Calculated properties

Q: What does DFT (LDA) give for TiNbAu₈ in P4/m?
A: The magnetic moment is 0.00 μB/formula unit.

Q: What does DFT (r2SCAN) give for LiHf₂N in P6₃/mmc?
A: The magnetic moment is 0.00 μB/formula unit.

Q: What does DFT (r2SCAN) give for HfCu₂Si₂ in Cmcm?
A: The magnetic moment is 0.00 μB/formula unit.

Q: What does DFT (r2SCAN) give for Ag₂Cd₂GaAlTe₃Se₃ in P1?
A: The magnetic moment is 0.00 μB/formula unit.

Q: What does r2SCAN+rVV10 give for beta-tetraphosphorus pentasulfide?
A: The magnetic moment is 0.00 μB/formula unit.

Task: estimate the DFT (r2SCAN) result for Mg₂Ni₃Ir in P6₃/mmc.
Answer: magnetic moment 1.39 μB/formula unit

Q: What does HISS give for LaYMn4Si4 in Cmmm (remark: another spin order may be lower)?
A: The magnetic moment is 16.33 μB/formula unit.

Q: What does DFT-PBEsol give for Mo₂RuNiSi₂ in F-43m (remark: another spin order may be lower)?
A: The magnetic moment is 0.53 μB/formula unit.

Task: estimate the DFT (r2SCAN) result for Mn₂Al₅Ga in Pbam (remark: not the ground state).
Answer: magnetic moment 0.00 μB/formula unit

Task: estimate the DFT-PBEsol result for triniobium octabromide in R-3m.
Answer: magnetic moment 0.00 μB/formula unit

Q: What does DFT (r2SCAN) give for CeInNSe2 in P4/nmm?
A: The magnetic moment is 0.00 μB/formula unit.

Q: What does r2SCAN+rVV10 give for germanium(II) selenide in R-3m?
A: The magnetic moment is 0.00 μB/formula unit.

Q: What does DFT-PBEsol give for TaZn₃ in Pm-3m?
A: The magnetic moment is 0.00 μB/formula unit.

Task: estimate the hybrid DFT (HSE06) result for Ba₆CeO₈ in Fm-3m.
Answer: magnetic moment 0.00 μB/formula unit

Q: What does DFT (r2SCAN) give for AcTiO₃ in Pnma (remark: the magnetic order is undecided)?
A: The magnetic moment is 0.00 μB/formula unit.

Task: estimate the hybrid DFT (HSE06) result for Sr₂Pb₂CuFeO₆ in Pnc2.
Answer: magnetic moment 0.00 μB/formula unit

Task: estimate the WC result for LaCuF₆ in R-3.
Answer: magnetic moment 0.00 μB/formula unit

Task: estimate the DFT (r2SCAN) result for Nb₂VIr in P4₂/mmc.
Answer: magnetic moment 0.00 μB/formula unit

Q: What does DFT (r2SCAN) give for Mn₄Ni₈Ga₃Ge in R-3m?
A: The magnetic moment is 18.54 μB/formula unit.

Task: estimate the WC result for CoCu₂Sn in P4mm (remark: another spin order may be lower).
Answer: magnetic moment 0.75 μB/formula unit

Q: What does revPBE+D3 give for CeCo₃B₂ in P6/mmm?
A: The magnetic moment is 0.00 μB/formula unit.

Task: estimate the DFT-PBE result for CsRbTeO₃ in P6₃.
Answer: magnetic moment 0.00 μB/formula unit

Q: What does r2SCAN+U+rVV10 give for C₄H₁₂CoO₉ in Cc?
A: The magnetic moment is 3.00 μB/formula unit.

Q: What does r2SCAN+rVV10 give for K₂P in R-3m?
A: The magnetic moment is 0.00 μB/formula unit.

Task: estimate the DFT (r2SCAN) result for NbTiCo₄ in F-43m.
Answer: magnetic moment 5.34 μB/formula unit

Task: estimate the r2SCAN+rVV10 result for RuSb₂Te in P2₁/c.
Answer: magnetic moment 0.00 μB/formula unit

Task: estimate the DFT (r2SCAN) result for TlLaTeSe in P3m1.
Answer: magnetic moment 0.00 μB/formula unit

Task: estimate the DFT (r2SCAN) result for CaBe2Ge2-type YIr₂Si₂.
Answer: magnetic moment 0.00 μB/formula unit

Q: What does DFT (r2SCAN) give for La₃PN₅ in I4/mcm?
A: The magnetic moment is 0.98 μB/formula unit.

Task: estimate the r2SCAN+U+rVV10 result for NiHI₃ in P-1.
Answer: magnetic moment 0.00 μB/formula unit

Task: estimate the DFT (r2SCAN) result for Ba₂NiAlN₃ in Pca2₁.
Answer: magnetic moment 0.00 μB/formula unit

Q: What does DFT-PBE give for Sc₂PdPt₃Al₂ in Pn-3m?
A: The magnetic moment is 0.00 μB/formula unit.